{"compound": "tetragonal Hf₄NbN₄", "space_group": "I4/m", "method": "MACE-MPA-0 (machine-learned potential)", "conventional cell volume (18 atoms) [Å³]": 228.2}
{"compound": "monoclinic Ga₂AlAs₃", "space_group": "Cm", "method": "DFT-PBEsol", "conventional cell volume [Å³]": 276.1, "number of atoms in the cell": 12}
{"compound": "tetragonal CaRhPtGa₂", "space_group": "P4/nmm", "method": "DFT-r2SCAN", "conventional cell volume [Å³]": 184.5, "number of formula units Z": 2}
{"compound": "orthorhombic K₂AgNbO₄", "space_group": "Amm2", "method": "DFT-r2SCAN", "conventional cell volume [Å³]": 258.4, "number of atoms in the cell": 16}
{"compound": "hexagonal BaLaZn₄", "space_group": "P6/mmm", "method": "DFT-r2SCAN", "conventional cell volume [Å³]": 152.4, "number of formula units Z": 1}
{"compound": "triclinic AsPO₂F₆", "space_group": "P1̄", "method": "PET-OMAD-S+D3(BJ) (machine-learned potential)", "conventional cell volume (Z = 2) [Å³]": 270.6}
{"compound": "tetragonal NaMnP", "space_group": "P4/nmm", "method": "r²SCAN+rVV10", "conventional cell volume (Z = 2) [Å³]": 110.6, "volume per atom [Å³]": 18.44}
{"compound": "orthorhombic C₄H₁₁NO₂Se", "space_group": "Pmn2₁", "method": "r²SCAN+D3(BJ)", "conventional cell volume [Å³]": 331.8, "number of formula units Z": 2}
{"compound": "tetragonal BAl₄P₄As", "space_group": "I4̄", "method": "GFN1-xTB (tight binding)", "conventional cell volume [Å³]": 384.8, "number of atoms in the cell": 20}
{"compound": "H2SeO3", "space_group": "P1", "method": "PET-MAD-S 1.6+D3(BJ) (machine-learned potential)", "conventional cell volume (12 atoms) [Å³]": 129.3}
{"compound": "rhombohedral In₇N₃Sb₄", "space_group": "R3", "method": "DFT-PBEsol", "conventional cell volume (hexagonal axes) [Å³]": 1018, "number of formula units Z": 3}
{"compound": "cubic Ti₄Ge₃", "space_group": "I4̄3d", "method": "DFT-r2SCAN", "conventional cell volume (Z = 4) [Å³]": 455.3, "volume per atom [Å³]": 16.26}